[r2SCAN meta-GGA] trigonal Sr₃Zn₂In₂Ge₄ in P-3m1: ħω_p = 0.98 eV, root-mean-square Fermi velocity = 4.07 ×10⁵ m/s, electrical resistivity times electron MFP = 248 ×10⁻¹⁶ Ω m², min. plasma freq. = 0.51 eV, largest intraband plasma frequency = 1.14 eV, electrical resistivity times electron mean free path (ρ·λ) for transport along the best axis = 198 ×10⁻¹⁶ Ω m²
[r2SCAN meta-GGA] cubic TiMnNiAl in F-43m: ħω_p = 0.47 eV, root-mean-square Fermi velocity = 1.82 ×10⁵ m/s, electrical resistivity times electron MFP = 424 ×10⁻¹⁶ Ω m²
[r2SCAN meta-GGA] orthorhombic Ag₂PO₄ in Fddd: ħω_p = 1.20 eV, root-mean-square Fermi velocity = 1.79 ×10⁵ m/s, electrical resistivity times electron MFP = 65.8 ×10⁻¹⁶ Ω m², min. plasma freq. = 0.90 eV, largest intraband plasma frequency = 1.39 eV, electrical resistivity times electron mean free path (ρ·λ) for transport along the best axis = 56.3 ×10⁻¹⁶ Ω m²
[r2SCAN meta-GGA] tetragonal CrAuAl₂ in P4/mmm: ħω_p = 4.66 eV, root-mean-square Fermi velocity = 6.11 ×10⁵ m/s, electrical resistivity times electron MFP = 14.9 ×10⁻¹⁶ Ω m², min. plasma freq. = 3.63 eV, largest intraband plasma frequency = 6.23 eV, electrical resistivity times electron mean free path (ρ·λ) for transport along the best axis = 8.57 ×10⁻¹⁶ Ω m²
[r2SCAN meta-GGA] tetragonal Mg₂AgGa₇ in P-4m2: ħω_p = 5.88 eV, root-mean-square Fermi velocity = 10.1 ×10⁵ m/s, electrical resistivity times electron MFP = 14.9 ×10⁻¹⁶ Ω m², min. plasma freq. = 3.74 eV, largest intraband plasma frequency = 6.69 eV, electrical resistivity times electron mean free path (ρ·λ) for transport along the best axis = 11.7 ×10⁻¹⁶ Ω m²
[r2SCAN meta-GGA] tetragonal Sr₂PdCu₃Sb₄ in P-4m2: ħω_p = 4.20 eV, root-mean-square Fermi velocity = 6.38 ×10⁵ m/s, electrical resistivity times electron MFP = 19.5 ×10⁻¹⁶ Ω m², min. plasma freq. = 3.09 eV, largest intraband plasma frequency = 4.66 eV, electrical resistivity times electron mean free path (ρ·λ) for transport along the best axis = 16.1 ×10⁻¹⁶ Ω m²
[r2SCAN meta-GGA] La8Al3Ge9 in C2/m: ħω_p = 2.42 eV, root-mean-square Fermi velocity = 3.76 ×10⁵ m/s, electrical resistivity times electron MFP = 35.2 ×10⁻¹⁶ Ω m², min. plasma freq. = 1.83 eV, largest intraband plasma frequency = 3.11 eV, electrical resistivity times electron mean free path (ρ·λ) for transport along the best axis = 23.3 ×10⁻¹⁶ Ω m²
[r2SCAN meta-GGA] monoclinic Au₆InGe₂ in C2/m: ħω_p = 5.30 eV, root-mean-square Fermi velocity = 8.34 ×10⁵ m/s, electrical resistivity times electron MFP = 15.7 ×10⁻¹⁶ Ω m², min. plasma freq. = 4.05 eV, largest intraband plasma frequency = 6.23 eV, electrical resistivity times electron mean free path (ρ·λ) for transport along the best axis = 12.3 ×10⁻¹⁶ Ω m²
[r2SCAN meta-GGA] monoclinic Cu₈AuAl₂ in C2/m: ħω_p = 6.92 eV, root-mean-square Fermi velocity = 8.98 ×10⁵ m/s, electrical resistivity times electron MFP = 9.74 ×10⁻¹⁶ Ω m², min. plasma freq. = 6.60 eV, largest intraband plasma frequency = 7.25 eV, electrical resistivity times electron mean free path (ρ·λ) for transport along the best axis = 9.06 ×10⁻¹⁶ Ω m²
[r2SCAN+U] trigonal CuNiInF₆ in P-31c: ħω_p = 0.75 eV, root-mean-square Fermi velocity = 1.50 ×10⁵ m/s, electrical resistivity times electron MFP = 258 ×10⁻¹⁶ Ω m², min. plasma freq. = 0.73 eV, largest intraband plasma frequency = 0.76 eV, electrical resistivity times electron mean free path (ρ·λ) for transport along the best axis = 244 ×10⁻¹⁶ Ω m²
[r2SCAN meta-GGA] Hf3NiIr2ZnAl2 in Amm2: ħω_p = 3.32 eV, root-mean-square Fermi velocity = 3.55 ×10⁵ m/s, electrical resistivity times electron MFP = 17.4 ×10⁻¹⁶ Ω m², min. plasma freq. = 2.02 eV, largest intraband plasma frequency = 4.83 eV, electrical resistivity times electron mean free path (ρ·λ) for transport along the best axis = 8.54 ×10⁻¹⁶ Ω m²
[r2SCAN meta-GGA] Hf5In2 in C2/m: ħω_p = 2.95 eV, root-mean-square Fermi velocity = 2.97 ×10⁵ m/s, electrical resistivity times electron MFP = 18.1 ×10⁻¹⁶ Ω m², min. plasma freq. = 2.31 eV, largest intraband plasma frequency = 3.56 eV, electrical resistivity times electron mean free path (ρ·λ) for transport along the best axis = 14.0 ×10⁻¹⁶ Ω m²